First-principles data

BaCO3 (#160), ε_[0001] = +4.5%, uniaxial; PBE; CBM effective mass: 0.79 m_0